First-principles data

We ran DFT (r2SCAN) on ScB2 on AlGaAs2(001) and found that its interfacial energy is 0.65 J/m^2.
We ran r²SCAN+rVV10 on Al3Pt2Ni2Si5 (Fmm2) (remark: doubtful: it includes the strain energy of another functional's geometry) and found that its formation enthalpy is -0.6 eV per atom.
We ran LDA (VWN) on InZn4Cu5 (P4/mmm) and found that its electronic DOS in a window of about ±0.2 eV centered on the Fermi energy is 0.229 states/eV per atom.
We ran DFT (r2SCAN) on ThCr2Si2-type Pd2LaAs2(101) surface (terminated by As over Pd) and found that its direction-averaged surface stress (tensile positive) is 1.0 N/m.
When AlBe8Mn18Si27 (P4mm) (double counting: fixed, bands: r2scan, kelvin: 600) is calculated with r²SCAN+DMFT at 600 K with a fixed double counting, paramagnetic, the gap in the paramagnetic DMFT spectral function is 0.0 eV, the m*/m_band (DMFT) is 1.24, the DMFT electronic specific heat coefficient per formula unit is 36.4 mJ/(mol K²), the largest PM-state long-lived site magnetic moment along one axis calculated with DMFT is 0.16 μ_B and the maximum root-mean-square z component of the instantaneous local moment in DMFT is 1.72 μ_B.
When Sc2MgCo5B2 (P4/mbm) is calculated with DFT (r2SCAN), the abs(C_Q) for Mg is 0.933 MHz, the highest-frequency Mg NQR line is 0.274 MHz, the EFG V_zz (B) is 0.26 ×10²¹ V/m², the η of the EFG at B is 0.16, the abs(C_Q) for B is 0.251 MHz and the highest-frequency B NQR line is 0.126 MHz.
We ran DFT (r2SCAN) on Ni4ScAs2 (P42/mnm) and found that its unscreened free-carrier plasma energy ħω_p is 3.00 eV, its lowest bare plasma energy over all polarisations is 2.52 eV, its energy of the lowest-lying plasmon is 19.28 eV, its −Re(ε)/Im(ε) at a wavelength of 633 nm is 0.09, its solar-weighted absorptance of an optically thick sample is 43 % and its daylight transmission at 10 nm thickness is 33 %.
We ran DFT (r2SCAN) on IrRuTiMg (F-43m) and found that its CIELAB lightness is 75, its CIELAB a* is 5, its color parameter b* is -7 and its chroma C* is 9.
When CuCa2Li7N4 (Imm2) is calculated with DFT (r2SCAN), the electron effective mass along a is 0.19 m_0 and the conduction-band effective mass along b is 0.30 m_0.
We ran DFT (r2SCAN) on Rh15La5B4 (P4/mmm) and found that its K_0 is 170 GPa.
When La2NiCu3As4 (P-4m2) is calculated with DFT (r2SCAN), the 5d-projected electron count per La site in the occupied bands is 2.2, the 4f-projected electron count per La site in the occupied bands is 0.2, the band center ε_4f − E_F of occupied La states is -1.89 eV, the 3d-projected electron count per Ni site in the occupied bands is 8.9, the band center ε_3d − E_F of occupied Ni states is -1.54 eV and the 3d-projected electron count per Cu site in the occupied bands is 9.7.
We ran DFT (r2SCAN) on half-Heusler VRuSb (F-43m) and found that its static dielectric constant is 49.
We ran DFT (r2SCAN) on Pd4Eu2LiSi3 (P-4m2) and found that its plasma frequency is 3.22 eV, its root-mean-square Fermi velocity is 3.15 ×10⁵ m/s, its ρ_0 × λ is 16.1 ×10⁻¹⁶ Ω m², its minimum plasma frequency is 2.47 eV, its max. plasma freq. is 3.54 eV and its ρλ product along the best axis is 13.4 ×10⁻¹⁶ Ω m².
We ran DFT (r2SCAN) on InNiTh(10-10) surface (P-62m) (terminated by InNiTh over In) and found that its workfunction is 3.7 eV.
When MoSc2BiO8 (Cmmm) is calculated with DFT (r2SCAN), the CIELAB lightness is 52, the CIELAB a* is -4, the color parameter b* is -3 and the chroma C* is 5.
We ran AFQMC on the volume (against r²SCAN) on cubic antiperovskite BiCa3N and found that its volume correction ΔV/V from AFQMC is 0.0 %.
When Al2Cu2PtAg3 (Fmmm) is calculated with EAM (force field) (remark: doubtful: it relaxed to a cell whose proportions differ from the given one's by over 8%), the average volume per atom is 15 Å³/atom.
When Sn3Zn5Sr2 (P4mm) is calculated with DFT (r2SCAN), the formation enthalpy is -0.4 eV per atom.
We ran DFT (PBEsol) on the (0001) surface of Sc4Pt2Ag (R-3m) (22.2 Å film) and found that its surface energy σ is 1.1 J/m^2.
When AuAg14As (Amm2) is calculated with DFT (r2SCAN), the Ag 4d projected DOS at the Fermi level (states/eV per Ag atom) is 0.040, the Au 5d projected DOS at the Fermi level (states/eV per Au atom) is 0.080, the As 4s projected DOS at the Fermi level (states/eV per As atom) is 0.047 and the As 4p projected DOS at the Fermi level (states/eV per As atom) is 0.57.
When wurtz-stannite CdCu2SiS4 is calculated with hybrid DFT (HSE06), the volumetric mass density is 4.22 g/cm³ and the formation energy with respect to competing phases is -31 meV atom⁻¹. In experiments on it, the density is 4.27 g/cm³ (orthorhombic, X-ray density).
We ran r²SCAN + spin-orbit coupling on Fe3Si (Pm-3m) and found that its orbital moment per Fe atom (M ∥ a) is 0.043 μ_B and its orbital moment per Si atom (M ∥ a) is 0.002 μ_B.
When free holes in Sr2CN2Cl2 (C2/m) is calculated with r²SCAN + spin-orbit coupling, the thermopower at 300 K for a doping level of 1e+18 cm⁻³ is 752 uV/K, the thermopower at 300 K for a doping level of 1e+19 cm⁻³ is 554 uV/K, the thermopower at 300 K for a doping level of 1e+20 cm⁻³ is 358 uV/K and the thermopower at 300 K for a doping level of 1e+21 cm⁻³ is 184 uV/K.
When PdTa2 (Fmmm) is calculated with PBEsol+DMFT, the largest lasting magnetic moment of any d shell in the paramagnetic regime is 0.014 μ_B, the maximum short-time (τ = 0) d-shell moment is 0.794 μ_B and the mass enhancement factor is 1.005.